DFT results

HSE06+D3 run on vysotskite (palladium sulfide) (P4₂/m, no. 84) finished: volume of the unit cell = 265.0 Å³, number of formula units Z = 8
r²SCAN run on LaPtGe₂ (Cmcm, no. 63) finished: volume of the conventional unit cell = 339.0 Å³, number of atoms in the cell = 16, volume per atom = 21.19 Å³
r2SCAN+D3(BJ) run on Ca₃CdF₄Cl₄ (Pm, no. 6) finished: cell volume = 238.9 Å³, number of formula units Z = 1
r²SCAN run on PtSnGe (Cmce) finished: cell volume V (24 atoms) = 470.9 Å³
r2SCAN+rVV10 run on CsBa₃Si₄ (P2₁/m, no. 11) finished: unit cell volume (Z = 2) = 518.7 Å³
PET-OMAD-S (machine-learned potential) run on ordered Ca₂Mg₀.₅Cd₀.₅Pd₂ (C2/m, no. 12) finished: unit cell volume (20 atoms) = 440.3 Å³
r²SCAN run on La₄Lu₂IrTe₂ (Amm2, no. 38) finished: conventional cell volume (Z = 2) = 523.0 Å³, volume per atom = 29.05 Å³
r2SCANh run on LaAgO₂ (Pnma, no. 62) finished: cell volume (Z = 4) = 275.4 Å³
revPBE run on Na₂NbPO₆ (R32, no. 155) finished: conventional cell volume (hexagonal axes) = 495.3 Å³, number of formula units Z = 3
r2SCAN+rVV10 run on C₂₁H₁₃N₃O₂ (P1̄, no. 2) finished: cell volume (78 atoms) = 736.3 Å³
PBEsol run on Ca₄PdZn (P4/mmm, no. 123) finished: unit cell volume (Z = 1) = 167.8 Å³
LDA run on HfWN2 (P-6m2) finished: unit cell volume (Z = 1) = 41.68 Å³
PET-OMAD-S (machine-learned potential) run on tausonite (strontium titanate) finished: unit cell volume (5 atoms) = 58.85 Å³
r2SCAN+D3(BJ)+SOC run on Ba₃Sr₃S₂Se₄ (C2, no. 5) finished: unit cell volume = 769.3 Å³, number of formula units Z = 2
r²SCAN run on Ca3ZnSn2 (P4/mmm) finished: unit cell volume (Z = 1) = 161.1 Å³
BEEF-vdW run on CrCo2PdN (P4/mmm) finished: volume of the conventional unit cell = 56.94 Å³, number of atoms in the cell = 5, volume per atom = 11.39 Å³
SevenNet-l3i5 (machine-learned potential) run on Co₇Ga₃ (C2/m, no. 12) finished: volume of the unit cell = 233.2 Å³, number of atoms in the cell = 20
PBE+D3(BJ) run on WSTe (Cm, no. 8) finished: unit cell volume = 386.2 Å³, number of atoms in the cell = 18
r²SCAN run on Ca₃Cu₇Mg₂ (R3̄m, no. 166) finished: cell volume (hexagonal axes) = 632.3 Å³, number of atoms in the cell = 36
revPBE+D3 run on skutterudite CeFe₄P₁₂ finished: unit-cell volume = 446.8 Å³, number of formula units Z = 2, volume per atom = 13.14 Å³
WC run on YSc₂N₃ (P3̄m1, no. 164) finished: cell volume V = 72.96 Å³, number of atoms in the cell = 6
LDA run on orthorhombic tridymite (SiO2) (C2221) finished: unit cell volume (Z = 8) = 353.8 Å³
PET-MAD-S 1.6 (machine-learned potential) run on ordered Ga₀.₂₅Al₀.₇₅P (P3m1, no. 156) finished: volume of the conventional unit cell = 164.1 Å³, number of atoms in the cell = 8
r2SCAN0 run on BeMg₃Te₄ (P4̄3m, no. 215) finished: unit-cell volume = 242.4 Å³, number of atoms in the cell = 8